Pt in place of Ti at the interface of C54-TiSi2(010) on Si(001), 1.35×10¹⁴ per cm² by hybrid DFT (HSE06) (remark: another sort of site lies lower; the contact is strongly strained; an idealized interface; the same calculation in r2SCAN failed its lab check) → difference in dopant formation energy, interface minus bulk C54-TiSi$_{2}$ -1.06 eV
trigonal HfSnSe$_{2}$Te$_{2}$ (P3m1, trigonal), P = 3 GPa by rev-vdW-DF2 → density of states N(E) averaged over approximately E$_{F}$ ± 0.4 eV 0.373 states/eV per atom
orthorhombic MgCrO$_{4}$ (magnesium chromate) (Cmcm, orthorhombic) by DFT (r2SCAN) → α$_{e}$ 3.90, electron polaron binding energy E$_{p}$ 284 meV, e⁻ polaron eff. mass 8.4 m_e, Fröhlich polaron coupling constant for holes 3.38, hole polaron binding energy 242 meV, m* (hole polaron) 5.4 m_e
monoclinic TiSe$_{3}$ (titanium triselenide) (P2$_{1}$/m, monoclinic), element: Mg by the filling of voids (a learned potential's choice of filling) → number of Mg atoms inserted per formula unit 1
orthorhombic Na$_{2}$SrWF$_{8}$ (Pmmm, orthorhombic) by r2SCAN+U → average volume per atom 13.3 A^3/atom
Co2FeS4 (Fd-3m), at 300 K by DFT (r2SCAN) → size of cubic forces relative to harmonic forces in per cent for classical thermal motion 19, percentage of the inverse lifetime of heat-carrying phonons due to four-phonon collisions 5, tunnelling contribution as a percentage of thermal conductivity 2
tetragonal TiV$_{2}$Re$_{3}$ (P4/mmm, tetragonal) by DFT (r2SCAN) → plasma frequency ω$_{p}$ 5.75 eV, root-mean-square Fermi velocity 6.22 ×10⁵ m/s, ρ·λ 9.90 ×10⁻¹⁶ Ω m², lowest plasma frequency ω$_{p}$ 5.39 eV, largest principal value of ω$_{p}$ 5.92 eV, ρ$_{0λ}$ along the best axis 9.56 ×10⁻¹⁶ Ω m²
monoclinic InGaZnO$_{4}$ (IGZO) (P2/m, monoclinic), defect pair of lithium substituting for zinc and a vacant gallium site (Li$_\text{Zn}$–Va$_\text{Ga}$), atomically ordered alloy by hybrid DFT (HSE06) (remark: Li_Zn–v_Ga(0) can rearrange into a lower defect; Li_Zn–v_Ga can rearrange into a lower defect; the host may rearrange around v_Ga(0); v_Ga can rearrange into a lower defect) → binding energy (Fermi level in the middle of the gap, positive means attraction) 0.63 eV, binding energy (neutral pair from neutral constituents, positive means attraction) 1.53 eV
La2Ni2GeAs (P-6m2) by DFT (r2SCAN) → resistivity temperature coefficient α at 300 K 0.36 % per K, specific electrical resistance at 77 K 8.0 μΩ cm, 8 nm wire resistivity at 300 K along the best of three axes 46 μΩ cm, current-weighted electron mean free path at 300 K 5.8 nm, Drude momentum relaxation time at 300 K 13 fs, electronic thermal conductivity LσT at 300 K (Wiedemann–Franz) 16 W m-1 K-1
Fd$\bar{3}$m LaRu$_{2}$(110)/Fm$\bar{3}$m Au(111) by r2SCAN+rVV10 → ideal work of separation (W$_{sep}$) 2.87 J/m^2, minimum distance across the interface d$_{min}$ 2.72 angstrom, ΔΦ (LaRu$_{2}$ relative to Au) -2.55 eV
tetragonal Sr$_{3}$MnTiO$_{7}$ (I4mm, tetragonal) by DFT (r2SCAN) → mean local plus induced spin moment per Mn atom 2.95 μB
c-silicon, defect pair of a substitutional aluminum atom and the nickel interstitial (Al$_\text{Si}$–Ni$_\text{i}$) by hybrid DFT (HSE06) → binding energy (Al$_\text{Si}$ (q = -1) + Ni$_\text{i}$ (q = 0) + h⁺ -> (Al$_\text{Si}$-Ni$_\text{i}$) (q = 0), positive means attraction) 0.78 eV, binding energy (Al$_\text{Si}$ (q = -1) + Ni$_\text{i}$ (q = 0) -> (Al$_\text{Si}$-Ni$_\text{i}$) (q = -1), positive means attraction) 0.10 eV
triclinic Ca$_{8}$Mn$_{15}$CoP$_{16}$ (P1, triclinic) by DFT (r2SCAN) → magnetic moment 0.05 μB per atom
monoclinic Ca$_{3}$Mn$_{2}$Si$_{4}$O$_{14}$ (C2/c, monoclinic) by r2SCAN+U → average self-force constant of Ca 111 N/m, average self-force constant of Mn 340 N/m, average self-force constant of Si 734 N/m, average self-force constant of O 303 N/m
hexagonal Lu$_{4}$SnN$_{3}$ (P6$_{3}$/mmc, hexagonal) by DFT (r2SCAN) → formation enthalpy -1.70 eV atom⁻¹
monoclinic Sr$_{3}$Sn$_{2}$As$_{4}$ (P2$_{1}$/c, monoclinic) by r2SCAN+rVV10 → formation enthalpy -0.99 eV atom⁻¹
hexagonal TiWNi$_{6}$ (P$\bar{6}$m2, hexagonal) by DFT (r2SCAN) → rms Fermi velocity 3.41 10⁵ m/s, ω$_{p}$,a 3.17 eV, b-axis plasma frequency 3.17 eV, c-axis plasma energy ħω_p 3.15 eV
monoclinic Ta$_{2}$NiO$_{4}$Se$_{2}$ (C2/c, monoclinic) by r2SCAN+rVV10 (remark: the magnetic order is undecided) → magnetic moment 0.00 μB per atom
Sr4Se3S (R-3m), at 300 K by r2SCAN+rVV10 → lattice thermal conductivity 8.8 W m-1 K-1, lattice contribution to thermal conductivity in the isotopically pure limit 9.1 W m-1 K-1, polycrystalline lattice thermal conductivity (100 nm grain size) 5.9 W m-1 K-1, phononic thermal diffusivity 6.5 mm²/s, isochoric heat capacity per unit volume 1.35 MJ/(m³ K), mode-heat-capacity-weighted average anharmonic linewidth as a percentage of frequency 0.80
tetragonal Sc$_{20}$Si$_{4}$NS$_{16}$ (P$\bar{4}$, tetragonal), ISPIN = 1 by DFT (r2SCAN) → formation enthalpy -1.82 eV atom⁻¹
CaHf0.5Zr0.5O3/BaGe0.75Ti0.25O3 heterojunction (substrate: CaHf0.5Zr0.5O3(001)) by a dielectric-dependent hybrid + SOC (remark: this method failed a lab check: barrier for electrons) → CBO (BaGe0.75Ti0.25O3 relative to CaHf0.5Zr0.5O3) -2.795 eV
melt-quenched amorphous silicon boron magnesium oxide (B/(Si+B+Mg) = 0.34, Mg/(Si+B+Mg) = 0.14) by r2SCAN+rVV10 (remark: a learned potential made the glass) → harmonic phonon specific heat at 100 K 0.296 J/(g K), harmonic phonon specific heat at 150 K 0.454 J/(g K), harmonic phonon specific heat at 200 K 0.588 J/(g K), harmonic phonon specific heat at 250 K 0.702 J/(g K), harmonic phonon specific heat at 300 K 0.798 J/(g K), harmonic phonon specific heat at 400 K 0.948 J/(g K)
triclinic C$_{10}$H$_{12}$S$_{4}$ (P$\bar{1}$, triclinic) by r2SCAN+rVV10 → Bader partial charge averaged over C sites -0.12 e, Bader partial charge averaged over H sites 0.04 e, Bader partial charge averaged over S sites 0.17 e
monoclinic ZrTi$_{3}$Nb$_{3}$ (P2$_{1}$/m, monoclinic) by DFT (r2SCAN) → principal EFG component V$_{zz}$ at the Zr site -3.62 ×10²¹ V/m², EFG asymmetry (Zr) 0.11, absolute value of eQV_zz/h at the zirconium nucleus 15.4 MHz, highest-frequency Zr NQR line 4.61 MHz